Computed values

formula, symmetry, theory, heat capacity C_v at 50 K [J/(mol K)], heat capacity C_v at 100 K [J/(mol K)], heat capacity C_v at 200 K [J/(mol K)], heat capacity C_v at 298 K [J/(mol K)], heat capacity C_v at 600 K [J/(mol K)], heat capacity C_v at 1000 K [J/(mol K)]
CoCrSe2, Pmm2, r2SCAN+rVV10, 28.4, 60.4, 86.0, 92.8, 98.0, 99.2